Compound	Symmetry	Functional	Result
ZnInAsTe	R3m	hybrid DFT (HSE06)	net magnetic moment μ 0.00 μB per atom
Pb2TcF8	#12	DFT (r2SCAN)	electron effective mass along the b axis 7.6 m_e